First-principles data

We ran r²SCAN on SrAuAl [P4/nmm] and found that its free-carrier plasma energy without interband screening is 4.97 eV, its lowest principal unscreened plasma frequency is 1.96 eV, its lowest plasmon energy ħω_pl is 8.74 eV, its percentage of solar radiation absorbed by an opaque slab is 39 %, its daylight transmittance of a 10 nm film is 23 % and its energy width ΔE of the hyperbolic window is 0.33 eV.

We ran r²SCAN on MgRuRh6 [P4/mmm] and found that its free-carrier plasma energy without interband screening is 5.77 eV, its lowest principal unscreened plasma frequency is 4.36 eV, its lowest plasmon energy ħω_pl is 8.54 eV, its plasmonic quality factor −ε_1/ε_2 at 633 nm is 0.83, its percentage of solar radiation absorbed by an opaque slab is 22 % and its daylight transmittance of a 10 nm film is 10 %.

When La₅CuZn₄ [P4/mmm] is calculated with r²SCAN, the free-carrier plasma energy without interband screening is 4.23 eV, the lowest principal unscreened plasma frequency is 3.76 eV, the lowest plasmon energy ħω_pl is 11.71 eV, the plasmonic quality factor −ε_1/ε_2 at 633 nm is 0.16, the percentage of solar radiation absorbed by an opaque slab is 38 % and the daylight transmittance of a 10 nm film is 22 %.

We ran r²SCAN on Sc₂Ir₃Ge [R3̄m] and found that its free-carrier plasma energy without interband screening is 4.07 eV, its lowest principal unscreened plasma frequency is 3.29 eV, its lowest plasmon energy ħω_pl is 15.71 eV, its plasmonic quality factor −ε_1/ε_2 at 633 nm is 0.11, its percentage of solar radiation absorbed by an opaque slab is 39 % and its daylight transmittance of a 10 nm film is 19 %.

When HfZrCSb [P6₃mc] is calculated with r²SCAN, the free-carrier plasma energy without interband screening is 4.99 eV, the lowest principal unscreened plasma frequency is 4.08 eV, the lowest plasmon energy ħω_pl is 18.60 eV, the plasmonic quality factor −ε_1/ε_2 at 633 nm is 0.29, the percentage of solar radiation absorbed by an opaque slab is 43 % and the daylight transmittance of a 10 nm film is 33 %.

We ran r²SCAN on Ca₃Ag₂Au [Cmmm] and found that its free-carrier plasma energy without interband screening is 6.09 eV, its lowest principal unscreened plasma frequency is 5.97 eV, its lowest plasmon energy ħω_pl is 10.31 eV, its plasmonic quality factor −ε_1/ε_2 at 633 nm is 0.78, its percentage of solar radiation absorbed by an opaque slab is 30 % and its daylight transmittance of a 10 nm film is 48 %.

We ran r2SCAN+rVV10 on Zn₂SnSb₂ [I4cm] and found that its free-carrier plasma energy without interband screening is 2.74 eV, its lowest principal unscreened plasma frequency is 2.64 eV, its lowest plasmon energy ħω_pl is 14.12 eV, its percentage of solar radiation absorbed by an opaque slab is 41 %, its daylight transmittance of a 10 nm film is 13 % and its energy width ΔE of the hyperbolic window is 0.00 eV.

When Y₂RhAu [Amm2] is calculated with r²SCAN, the free-carrier plasma energy without interband screening is 4.18 eV, the lowest principal unscreened plasma frequency is 3.38 eV, the lowest plasmon energy ħω_pl is 12.00 eV, the plasmonic quality factor −ε_1/ε_2 at 633 nm is 0.09, the percentage of solar radiation absorbed by an opaque slab is 41 % and the daylight transmittance of a 10 nm film is 27 %.

When Sc₂Zn [Cmcm] is calculated with r²SCAN, the free-carrier plasma energy without interband screening is 3.00 eV, the lowest principal unscreened plasma frequency is 2.66 eV, the lowest plasmon energy ħω_pl is 13.21 eV, the plasmonic quality factor −ε_1/ε_2 at 633 nm is 0.04, the percentage of solar radiation absorbed by an opaque slab is 45 % and the daylight transmittance of a 10 nm film is 28 %.

When Ca₃MgIn₁₂ [P4/mmm] is calculated with r²SCAN, the free-carrier plasma energy without interband screening is 6.52 eV, the lowest principal unscreened plasma frequency is 5.46 eV, the lowest plasmon energy ħω_pl is 11.47 eV, the plasmonic quality factor −ε_1/ε_2 at 633 nm is 1.9, the percentage of solar radiation absorbed by an opaque slab is 16 % and the daylight transmittance of a 10 nm film is 20 %.

We ran r²SCAN on W₄BeB₃ [Pmm2] and found that its free-carrier plasma energy without interband screening is 6.22 eV, its lowest principal unscreened plasma frequency is 5.60 eV, its plasmonic quality factor −ε_1/ε_2 at 633 nm is 0.25, its percentage of solar radiation absorbed by an opaque slab is 36 %, its daylight transmittance of a 10 nm film is 25 % and its energy width ΔE of the hyperbolic window is 0.00 eV.

When LaAg7Al5 [Imm2] is calculated with r²SCAN, the free-carrier plasma energy without interband screening is 3.78 eV, the lowest principal unscreened plasma frequency is 3.60 eV, the lowest plasmon energy ħω_pl is 10.70 eV, the plasmonic quality factor −ε_1/ε_2 at 633 nm is 0.48, the percentage of solar radiation absorbed by an opaque slab is 33 % and the daylight transmittance of a 10 nm film is 21 %.